First-principles data

La3Co2Ge4 (lanthanum cobalt germanide) in C2/m, #12, (010) slab, 8.3-Å-thick slab; PBEsol; average nearest-neighbor distance ⟨d_NN⟩ 2.492 Å; slab thickness between the outermost nuclei 6.539 Å; separation of the closest pair of atoms 2.281 Å
Pb3Si3N8 in P-6, #174, under biaxial strain of +1.6% in the (0001) plane, other dimensions fixed; HSE06; average nearest-neighbor distance ⟨d_NN⟩ 1.849 Å; shortest bond length from Pb to its first coordination sphere 2.077 Å; largest Pb–ligand distance in the first coordination shell 2.201 Å
Sn2HgBi2 in P4/mbm, (100) surface, 4.3 Å film; PBEsol; average nearest-neighbor distance ⟨d_NN⟩ 3.123 Å; slab thickness between the outermost nuclei 2.647 Å; separation of the closest pair of atoms 3.067 Å
ZrRh3Zn2 in P-3m1, (10-10) surface, 7.5 Å film; r2SCAN; average nearest-neighbor distance ⟨d_NN⟩ 2.557 Å; slab thickness between the outermost nuclei 6.178 Å; separation of the closest pair of atoms 2.495 Å